First-principles data

With HSE06 hybrid DFT, we obtain for Sn2(PO4)2(SO4) (Cc) a theoretical band gap of 5.29 eV.
Calculations on Mg5NiPt6 (Immm) with r2SCAN meta-GGA yield an elastic tensor component C11 of 224 GPa, an elastic tensor component C12 of 131 GPa, an elastic tensor component C13 of 99.1 GPa, an elastic tensor component C22 of 179 GPa, an elastic tensor component C23 of 127 GPa and an elastic tensor component C33 of 224 GPa.
Calculations on CePaO4 (R-3m) with HSE06 hybrid DFT yield a theoretical minimum direct band gap of 2.20 eV.
With r2SCAN+rVV10, we obtain for Fe2VTe3 (P21/m) a N(EF) with SOC of 0.17 per eV per atom.
Calculations on VTe2 (P63mc) with TPSS yield a magnetic moment of 0.40 μB per atom.
With r2SCAN meta-GGA, we obtain for Ca2YPaO6 (R3) an average QTAIM atomic volume of Ca of 12.3 Å³, an average QTAIM atomic volume of Y of 12.8 Å³, an average QTAIM atomic volume of Pa of 16.0 Å³ and an average QTAIM atomic volume of O of 15.9 Å³.
Calculations on Nb5IrPt4 (P4/mmm) with r2SCAN meta-GGA yield a modulus of elasticity in shear of 122 GPa, an E-modulus of 314 GPa, a Poisson's ratio ν of 0.29, a density of 14.8 g/cm^3, a bulk modulus of 252 GPa and an elastic anisotropy index Aᵁ of 1.1.
With r2SCAN+rVV10, we obtain for CsAg3ZrSe4 (P-43m) an EFG Vzz (Cs) of 0.00 ×10²¹ V/m², an EFG Vzz (Ag) of -3.89 ×10²¹ V/m², an EFG asymmetry parameter η at the Ag site of 0.00, an EFG Vzz (Zr) of 0.00 ×10²¹ V/m², an EFG Vzz (Se) of -14.0 ×10²¹ V/m² and an EFG asymmetry parameter η at the Se site of 0.00.